DFT results

## BaMg₄Zn (Pmma)
r2SCAN results
shear modulus G: 15.5 GPa
Young's modulus: 39.4 GPa
Poisson ratio (ν): 0.27
volumetric mass density: 3.05 g/cm^3
inverse volume compressibility: 28.4 GPa
AU: 1.9

## Nb4InGaB2 (P-6m2)
r2SCAN results
interband ε2 at 3 eV: 20
interband ε2 at 5 eV: 13

## Zr₂CoCu (P2₁/m)
r2SCAN results
Zr 4d partial density of states at the Fermi level per eV per Zr atom: 0.79
Co 3d partial density of states at the Fermi level per eV per Co atom: 0.38
Cu 3d partial density of states at the Fermi level per eV per Cu atom: 0.11

## 4H-silicon carbide (P6₃mc), substitutional Ba impurity at the C site (Ba(C)), site 2b at 1/3 2/3 0.44
r2SCAN with HSE06 band edges results
remark: further charges may be stable
ZPL (h⁺ capture at q = +1): 1.95 eV
Franck-Condon shift dFC for capture of a hole by a center of charge +1: 0.22 eV
average vibrational quantum for hole capture by a center of charge +1: 79 meV
Huang–Rhys factor (lower bound) for hole capture in the +1 charge state: 2.8
classical hole capture barrier from the configuration coordinate diagram (initial charge +1): 3.29 eV
luminescence band maximum for radiative capture of a hole by the defect with charge +1: 1.72 eV

## ZrTi₂Ni₂Pd₂As₄ (Pm)
r2SCAN results
elastic constant C11: 196 GPa
elastic constant C12: 104 GPa
elastic constant C13: 94.6 GPa
elastic constant C22: 215 GPa
elastic constant C23: 112 GPa
elastic constant C33: 254 GPa

## MnCoFe2Al8 (P4/mmm), 1 + 1 superlattice
r2SCAN+SOC results
DOS within ~0.4 eV of EF: 0.245 states/eV per atom
maximum local spin moment: 2.480 μB
maximum absolute site-resolved orbital moment m_orb: 0.029 μB

## MoRuGe (P6̄m2)
HSE06 results
calculated bandgap: 0.00 eV

## GaAl₇Sb₈ (F4̄3m)
r2SCAN+rVV10 results
ΔEf: -0.23 eV atom⁻¹

## KZnP (P63/mmc), (11-20) surface, 6.1 Å film
r2SCAN results
surface energy per unit area: 0.62 J m⁻²

## amorphous Si91H9 at 2.272 g/cm³
r2SCAN+rVV10 results
remark: a learned potential made the glass
Cahill-Pohl lower limit to the thermal conductivity at 300 K: 1.1 W m⁻¹ K⁻¹
Cahill-Pohl minimum thermal conductivity at high temperature: 1.3 W m⁻¹ K⁻¹
longitudinal elastic wave speed: 7.63 km s⁻¹
S-wave velocity: 4.43 km s⁻¹

## molybdenum tetrabromide (MoBr₄) (Cmc2₁)
r2SCAN+U+rVV10 results
mean Mo Bader volume: 14.1 Å³
mean Br Bader volume: 32.8 Å³

## tetragonal perovskite potassium niobate, +1% biaxial strain in the (110) plane
GLLB-SC results
remark: doubtful
direction-averaged hole mass mh (harmonic mean): 1.909 m₀

## Ca₃MnO₄ (Pmmm)
r2SCAN+U results
convex hull distance ΔE_hull: 21 meV atom⁻¹
volumetric mass density: 3.81 g/cm^3

## Rh3CuAl2 (P4/mmm)
r2SCAN results
remark: metallic, and in good metals electrons carry most of the heat
PBEsol Wiedemann-Franz electronic thermal conductivity κel at 300 K: 83 W m⁻¹ K⁻¹
bulk-to-shear modulus ratio: 2.06
speed of longitudinal sound waves: 6.22 km s⁻¹
speed of sound (transverse waves): 3.38 km s⁻¹
average acoustic velocity: 3.77 km s⁻¹
T_Debye: 477 K
κL,min: 1.3 W m⁻¹ K⁻¹

## Mg(VO)₂(PO₄)₂ (C2/m)
r2SCAN+U results
rms displacement of Mg along the a axis at 298 K: 0.074 Å
u_rms(Mg) along b at 298 K: 0.098 Å
root mean square atomic displacement (Mg, ∥ c, 298 K): 0.088 Å
rms displacement of V along the a axis at 298 K: 0.078 Å
u_rms(V) along b at 298 K: 0.067 Å
root mean square atomic displacement (V, ∥ c, 298 K): 0.060 Å

## La2CuP2O (C2/m)
r2SCAN results
rms atomic displacement of lanthanum per Cartesian direction at 0 K: 0.034 Å
rms atomic displacement of copper per Cartesian direction at 0 K: 0.046 Å
rms atomic displacement of phosphorus per Cartesian direction at 0 K: 0.051 Å
rms atomic displacement of oxygen per Cartesian direction at 0 K: 0.058 Å

## Zn₂GaSbO₆ (R3)
r2SCAN shifted to the HSE06 gap results
energy at which direct absorption first reaches 1 per micrometre: 4.04 eV
calculated optical absorption onset relative to Eg: 0.61 eV
energy at which direct absorption first reaches 10 per micrometre: 4.73 eV
α at 589 nm (direct transitions only): 0.00 per μm
photovoltaic efficiency limit of a 0.5 μm film from direct optical transitions: 0.3 %

## FeNbTe3 (P21/m)
r2SCAN+rVV10 results
incompressibility: 28 GPa

## FePt₂Cd (P4/mmm)
r2SCAN results
DOS at EF with SOC: 0.27 per eV per atom

## V2CuAl (P4/mmm)
PET-OMat-S (machine-learned potential) results
lowest optical phonon frequency at Γ (imaginary shown as negative): 176.7 cm^-1

## La₈SnBi₅ (I4̄), (110) facet, terminated by Bi over La and, on the other side, terminated by La over Bi
r2SCAN+rVV10 results
mean E_surf: 0.95 J m⁻²
mean tensile surface stress averaged over in-plane directions: 0.4 N/m

## Zn3Mo2O9 (P21/m), holes
HSE06+SOC results
900 K Seebeck coefficient when doped to 1e+18 carriers per cubic centimeter: 730 μV/K
900 K Seebeck coefficient when doped to 1e+19 carriers per cubic centimeter: 532 μV/K
900 K Seebeck coefficient when doped to 1e+20 carriers per cubic centimeter: 334 μV/K
900 K Seebeck coefficient when doped to 1e+21 carriers per cubic centimeter: 138 μV/K

## MgZrAu (P6₃/mmc)
r2SCAN results
mean Bader charge on magnesium atoms: 1.48 e
mean Bader charge on zirconium atoms: 1.49 e
mean Bader charge on gold atoms: -2.97 e

## Sr₄Nb₂O₉ (Immm)
r2SCAN results
calculated bandgap: 3.36 eV